Computed values

## N₀.₅₇₁₄Si₀.₄₂₈₆ glass, Ce_{Si} defect
hybrid DFT (HSE06) results
remark: this method failed its lab check in oxides; a learned potential made the glass; the carrier often lies away from the defect
standard deviation over sites of the transition level above valence band (+1/0): 0.35 eV